With DFT (LDA), we obtain for a freestanding sheet of rhombohedral ScGeBiTe4 (space group #160) (layer number N = 1) an energy of cleavage of 0.4 J/m^2.

Calculations on a freestanding sheet of rhombohedral ordered GaTe0.5S0.5 (space group #160) (2-layer-thick film) with r2SCAN+D3(BJ) yield an energy of cleavage of 0.3 J/m^2.